With DFT (r2SCAN), we obtain for Rh6ZnP4 in P-6m2 a ΔE_hull of 73 meV atom⁻¹, an atomization energy per atom of 5.03 eV/atom, an electronic density of states at the Fermi level N(EF) of 0.39 per eV per atom, a band-structure Sommerfeld coefficient γ_band of 10.0 mJ/(mol K²) and a ρ of 8.97 g/cc.
Calculations on LaScZnGa in F-43m with DFT (r2SCAN) yield a ΔE_hull of 89 meV atom⁻¹, an atomization energy per atom of 3.53 eV/atom, an electronic density of states at the Fermi level N(EF) of 0.76 per eV per atom, a band-structure Sommerfeld coefficient γ_band of 7.12 mJ/(mol K²) and a ρ of 5.81 g/cc.